Simulation summary

According to DFT (r2SCAN), Sc3PdGa3Ge2 [P-62m] has a convex hull distance ΔE_hull of 0.0 meV atom⁻¹, an E_coh per atom of 4.37 eV per atom, a D(EF) of 0.40 per eV per atom, a band value of the electronic specific heat coefficient of 8.46 mJ/(mol K²) and a mass density of 6.31 g/cm3.
At the DFT (r2SCAN) level, monoclinic Sn2Ni2Sr [C2/m] shows a convex hull distance ΔE_hull of 20 meV atom⁻¹, an E_coh per atom of 3.93 eV per atom, a D(EF) of 0.53 per eV per atom, a band value of the electronic specific heat coefficient of 6.20 mJ/(mol K²), a mass density of 6.83 g/cm3 and a ΔEf with SOC of -0.406 eV per atom.
At the r2SCAN+U level, trigonal Mo2FeCsO8 [P-3] shows a heat capacity at 50 K and constant volume of 64 J/(mol K), a heat capacity at 100 K and constant volume of 124 J/(mol K), a heat capacity at 200 K and constant volume of 192 J/(mol K), a heat capacity at 298 K and constant volume of 228 J/(mol K), a heat capacity at 600 K and constant volume of 274 J/(mol K) and a heat capacity at 1000 K and constant volume of 289 J/(mol K).
According to PBEsol+DMFT, orthorhombic NiCo4 [Immm] (+2.4% (100) biaxial strain, out-of-plane dimension fixed) has an electronic specific heat coefficient Cel/T of 101.70 mJ/(mol K²).